Crystal & Space group & System & Theory & Remark & Result \\
\hline
Np2AmO6 & P-3m1 & - & r²SCAN & - & computed full band gap of the gapped spin channel 3.72 eV \\
LiPdF6 & R-3 & - & r²SCAN & - & R at λ = 450 nm 11 %; R at λ = 550 nm 6 %; R at λ = 633 nm 9 %; R at λ = 650 nm 9 % \\
CoZr$_6$As$_2$ & P$\bar{6}$2m & - & r²SCAN & - & mean net atomic charge of Zr from Bader analysis 0.98 e; mean net atomic charge of Co from Bader analysis -2.11 e; mean net atomic charge of As from Bader analysis -1.87 e \\
FeSb$_3$P$_4$O$_{16}$ & Pm & - & r²SCAN+U & - & d ln M/d ln V 0.01; bulk modulus (K) 36.6 GPa \\
In$_2$Pd$_2$Sc & P$\bar{3}$m1 & - & r²SCAN & - & reflectance trough wavelength 410 nm; reflectance at the local minimum of the reflection spectrum 48 % \\
monoclinic lanthanum vanadate & - & nitrogen incorporated on the oxygen sublattice, 4e position (0.34, 0.61, 0.02), grown under conditions most conducive to this defect & r²SCAN with HSE06 band edges & further charges may be stable & defect formation energy at mid-gap 2.31 eV \\
Pd$_3$S(001) (Cmcm)/MgGeO$_3$(110) (C2/c) & - & - & r²SCAN+rVV10 & this method failed a lab check: work of separation & W$_{sep}$ 0.73 J/m² \\
ReSTe & P$\bar{1}$ & 2D sheet, 2-layer-thick film & PET-MAD-S 1.6+D3(BJ) (machine-learned potential) & - & energy of cleavage 0.3 J/m² \\
Ru$_2$Si/Si(001) Schottky contact, with B segregation & - & - & r²SCAN & - & interface energy 0.10 J/m² \\
AlTiSi & P3$_2$12 & - & PET-OMat-S (machine-learned potential) & - & lowest zone-centre optic mode frequency (negative when imaginary) 70.29 cm⁻¹ \\
Al$_3$AuCuNiZr$_3$ & P$\bar{6}$ & - & r²SCAN & - & Zr-site V$_{zz}$ -6.67 ×10²¹ V/m²; EFG asymmetry parameter η at the Zr site 0.74; Zr NQCC (absolute value) 28.4 MHz; highest NQR transition frequency for Zr 7.85 MHz; Ni-site V$_{zz}$ -2.54 ×10²¹ V/m²; EFG asymmetry parameter η at the Ni site 0.00 \\
(10$\bar{1}$1)-oriented Al$_5$Mn$_2$ surface & P6$_3$/mmc & - & r²SCAN & - & surface energy γ 1.6 J/m² \\
C15 Rh$_2$Lu & Fd$\bar{3}$m & - & r²SCAN & - & maximum phonon energy 35 meV \\
Rb2K3IrO6 & C2/m & - & r²SCAN & - & size of the spin moment per iridium atom with spin-orbit interaction included 0.68 Bohr magnetons \\
InNiPt$_2$ & P4/mmm & - & PET-OMat-S (machine-learned potential) & - & arithmetic mean of the Voigt and Reuss shear moduli 61.47 GPa; E$_{VRH}$ 165.3 GPa; single-crystal elastic constant C11 231.8 GPa; single-crystal elastic constant C12 151.0 GPa; single-crystal elastic constant C13 147.5 GPa; single-crystal elastic constant C33 235.7 GPa \\
Zn$_4$AuHf & P6/mmm & - & SevenNet-0 (machine-learned potential) & - & bulk elastic modulus 121 GPa \\